Calculated properties

Ca₆AsNSb₂ in Fm3̄m was studied in DFT-PBEsol, where its cell volume (Z = 4) equals 1061 Å³ and its volume per atom equals 26.52 Å³.

Within BEEF-vdW, RbLiZnF₆ in P312 is found to have a conventional cell volume (Z = 1) of 151.1 Å³.

Within rev-vdW-DF2, Sn₂Si₂Ge in R3m is found to have a volume of the conventional unit cell (hexagonal axes) of 806.3 Å³ and a number of formula units Z of 6.

Within DFT-PBEsol, CaAu4In2Sn in R-3m is found to have a unit cell volume (hexagonal axes, Z = 3) of 500.1 Å³ and a volume per atom of 20.84 Å³.

Ga₄As₃Bi in P4̄3m was studied in GFN1-xTB (tight binding), where its conventional cell volume (Z = 1) equals 218.6 Å³.

Sc₃InGa₂N₆ in C2 was studied in PET-MAD-S 1.6 (machine-learned potential), where its unit cell volume equals 261.6 Å³ and its number of atoms in the cell equals 24.

Co3AlO6 in R3 was studied in DFT-r2SCAN, where its unit cell volume (hexagonal axes) equals 253.8 Å³ and its number of atoms in the cell equals 30.

Within DFT-r2SCAN, HfRuPo in F4̄3m is found to have a volume of the conventional unit cell of 261.8 Å³ and a number of atoms in the cell of 12.

Within r2SCAN+D3(BJ), ordered NbS₀.₅SeTe₀.₅ in P3m1 is found to have a unit cell volume of 135.7 Å³ and a number of atoms in the cell of 6.

Within MACE-MPA-0 (machine-learned potential), SnGe₃Si₂N₈ in Pm is found to have a volume of the conventional unit cell of 176.5 Å³ and a number of formula units Z of 1.

Within DFT-r2SCAN, ZrOsB in P6̄2m is found to have a unit cell volume (9 atoms) of 120.6 Å³ and a volume per atom of 13.40 Å³.

Cd₂MgCaSe₄ in P2/m was studied in DFT-PBEsol, where its unit-cell volume (Z = 1) equals 181.0 Å³.

Within DFT-r2SCAN, Cs₂NaLaAs₂ in P4̄m2 is found to have a unit-cell volume of 221.9 Å³, a number of formula units Z of 1 and a volume per atom of 36.99 Å³.

Within DFT-PBE, ordered TaGe₀.₅Si₁.₅ in Amm2 is found to have a unit cell volume (12 atoms) of 181.7 Å³.

Fe₃IrF₁₂ in R3̄c was studied in r2SCAN+U, where its volume of the unit cell (hexagonal axes, Z = 6) equals 1192 Å³.

γ′-trinickel aluminide was studied in EAM (force field), where its conventional cell volume (Z = 1) equals 48.47 Å³ and its volume per atom equals 12.12 Å³.

Within DFT-r2SCAN, PbPdUO₆ in P3̄1c is found to have a unit cell volume of 272.2 Å³ and a number of formula units Z of 2.

Within DFT-PBEsol, In₃PAsSb in Imm2 is found to have a unit-cell volume (Z = 2) of 348.5 Å³ and a volume per atom of 29.04 Å³.

Ag₂SiSSe₂ in Cmc2₁ was studied in DFT-PBEsol, where its unit cell volume equals 540.1 Å³ and its number of formula units Z equals 4.

Na3SrFe2(PO4)3 in R-3c was studied in r2SCAN+U, where its cell volume V (hexagonal axes, 126 atoms) equals 1562 Å³.

Nb₆CN₂ in P312 was studied in DFT (LDA), where its unit-cell volume equals 118.8 Å³ and its number of formula units Z equals 1.

Within DFT-r2SCAN, Rb₂Tl₂PbO₆ in C2/m is found to have a volume of the conventional unit cell (22 atoms) of 397.1 Å³.

Within DFT-PBEsol, zinc metasilicate in Ibam is found to have a volume of the unit cell of 562.5 Å³ and a number of formula units Z of 8.

Within vdW-DF3-opt2, Bi2CuO2Br3 in P-4 is found to have a conventional cell volume of 697.3 Å³ and a number of formula units Z of 4.